{"compound": "SrCaBi2O6", "space_group": "R3", "method": "r²SCAN", "unit-cell volume (hexagonal axes) [Å³]": 457.6, "number of formula units Z": 3}